Calculations on Au2Ni4MnMgN2 (I4/mmm, tetragonal) with HSE12s (remark: not the ground state) yield a calculated energy band gap of 0.00 eV.

With DD-RSH-CAM, we obtain for Li substituting for Cd in Cd3As2O8 (P2_1/c, monoclinic) (site 4e at 0.36 0.69 0.63) a donor level (0/+) above Ev of 1.17 eV, a donor level (0/+) below Ec of 4.17 eV, an acceptor level (-/0) above Ev of 2.08 eV and an acceptor level (-/0) below Ec of 3.25 eV.